{"formula": "FePtPd", "sg": "P1", "xc": "GGA-PBE", "unit-cell volume (Z = 2) [Å³]": 87.55}
{"formula": "Zn3Ag5", "sg": "Pm", "xc": "GGA-PBE", "conventional cell volume (Z = 1) [Å³]": 132.4}
{"formula": "ordered Sc0.25Al0.75N", "sg": "P-43m", "xc": "PET-MAD-S 1.6 (machine-learned potential)", "unit cell volume [Å³]": 91.27, "number of atoms in the cell": 8}
{"formula": "W2Co3PtNi2", "sg": "Pmm2", "xc": "r²SCAN", "volume of the conventional unit cell (Z = 1) [Å³]": 96.95}
{"formula": "KNaHg2F6", "sg": "Pmc2_1", "xc": "r²SCAN", "cell volume [Å³]": 320.4, "number of formula units Z": 2}
{"formula": "HfNb3Al2C2", "sg": "P3m1", "xc": "r²SCAN", "cell volume V [Å³]": 119.6, "number of formula units Z": 1, "volume per atom [Å³]": 14.95}
{"formula": "MgRuIrSn", "sg": "F-43m", "xc": "LDA", "unit cell volume (Z = 4) [Å³]": 239.6}
{"formula": "antifluorite Rb2O", "sg": "Fm-3m", "xc": "GGA-PBE", "volume of the conventional unit cell [Å³]": 327.7, "number of formula units Z": 4}
{"formula": "Mn2NiZnN", "sg": "P4/mmm", "xc": "r²SCAN", "conventional cell volume [Å³]": 58.05, "number of atoms in the cell": 5, "volume per atom [Å³]": 11.61}
{"formula": "Ba4Ag3Ge20", "sg": "Pm-3n", "xc": "vdW-DF3-opt2", "cell volume [Å³]": 1290, "number of formula units Z": 2, "volume per atom [Å³]": 23.88}
{"formula": "Nb2Al", "sg": "P63/mmc", "xc": "vdW-DF-cx", "cell volume (6 atoms) [Å³]": 102.3}
{"formula": "RhAg2CuAl4", "sg": "P3m1", "xc": "SevenNet-0 (machine-learned potential)", "unit cell volume [Å³]": 127.6, "number of atoms in the cell": 8}
{"formula": "CaGa2S2Se2", "sg": "Cccm", "xc": "r2SCAN+rVV10", "unit cell volume (28 atoms) [Å³]": 653.6}
{"formula": "Li2Mn3B2", "sg": "Pbam", "xc": "GGA-PBE", "unit cell volume [Å³]": 141.7, "number of atoms in the cell": 14}
{"formula": "PuGa", "sg": "I4/mmm", "xc": "GGA-PBEsol", "unit cell volume [Å³]": 323.8, "number of atoms in the cell": 16}
{"formula": "WMo2AlN4", "sg": "P3m1", "xc": "r2SCAN+SOC", "unit cell volume (Z = 1) [Å³]": 91.26}
{"formula": "Lu2Ga2SiGe3O14", "sg": "C2/m", "xc": "GGA-PBEsol", "unit cell volume [Å³]": 438.1, "number of formula units Z": 2, "volume per atom [Å³]": 9.956}
{"formula": "MgNiF4", "sg": "Cmmm", "xc": "GGA-PBE", "unit-cell volume [Å³]": 137.7, "number of atoms in the cell": 12}
{"formula": "AlOCl", "sg": "Pmmn", "xc": "r2SCAN+D4", "unit cell volume [Å³]": 88.98, "number of atoms in the cell": 6}
{"formula": "V3W5Cu2", "sg": "P4/nmm", "xc": "r²SCAN", "unit cell volume [Å³]": 1138, "number of formula units Z": 8, "volume per atom [Å³]": 14.23}
{"formula": "CuNbO3F", "sg": "P-1", "xc": "r²SCAN", "unit-cell volume [Å³]": 149.9, "number of formula units Z": 2}
{"formula": "AgCuAu2Sn2", "sg": "Immm", "xc": "PET-OMat-S (machine-learned potential)", "cell volume V (12 atoms) [Å³]": 238.0}
{"formula": "AgAl2Cl7", "sg": "Cc", "xc": "r2SCAN+rVV10", "unit-cell volume (Z = 4) [Å³]": 1027, "volume per atom [Å³]": 25.68}
{"formula": "K4MgZnSi2", "sg": "C2/m", "xc": "r²SCAN", "unit cell volume (16 atoms) [Å³]": 516.2}